[GGA-PBE] spinel MgRh2O4 (Fd-3m): enthalpy of formation = -1.26 eV/atom
[PBEsol+DMFT at 600 K] LiFeO2 (Pmc21), double counting: following, kelvin: 600: minimum of the magnetic-ion character at the VBM and at the CBM (DMFT, 0 if gapless or if the gap is set by a wide band) = 45 %
[r2SCAN meta-GGA] CsLuCdS3 (Cmcm): total magnetic moment per atom = 0.00 μ_B/atom
[HSE06 hybrid DFT] cubic AlGa₂KF₆ (Fm3̄m, cubic): theoretical minimum vertical gap between the valence and conduction bands = 5.43 eV
[the learned potential PET-MAD, at its own relaxed structure and not DFT's] tetragonal Be₃PtOs (I4mm, tetragonal): volume after relaxation with a machine learning potential = 10.54 Å3/atom, MLIP formation energy (MLIP-relaxed structures) = -0.382 eV/atom, MLIP energy above competing phases (MLIP-relaxed structures) = 93 meV/atom
[a learned potential, quasi-harmonic to first order, on a structure that the potential relaxed and DFT didn't] tetragonal Zn₂Rh₅SiB₂ (P4/mbm, tetragonal): average linear thermal expansion coefficient at 300 K (machine-learning potential) = 9.3 ×10⁻⁶ K⁻¹, mean linear thermal expansion coefficient from 300 to 1000 K predicted by a machine-learning potential = 10.2 ×10⁻⁶ K⁻¹, thermodynamic Grüneisen parameter at 300 K computed with a machine-learned interatomic potential = 2.16, constant-volume temperature derivative of pressure at 300 K from a machine-learned force field = 6.53 MPa/K, a-axis CTE at 300 K (MLIP) = 9.6 ×10⁻⁶ K⁻¹, MLIP-predicted axial thermal expansion coefficient α_b at 300 K = 9.6 ×10⁻⁶ K⁻¹
[r2SCAN meta-GGA] orthorhombic Be₂OsScB₂ (Cmmm, orthorhombic): largest local moment = 0.24 μ_B, saturation magnetic polarisation J_s = 0.00 T, absolute DOS spin polarization at E_F = 0.0 %, energy by which FM order is favored over the best competing order = -3 meV per magnetic atom
[r²SCAN+rVV10] monoclinic CrMnNaO₄ (P2₁/m, monoclinic): density ρ = 4.08 g/cm^3, decomposition energy (negative if stable) = -9 meV/atom, E_coh = 5.08 eV/atom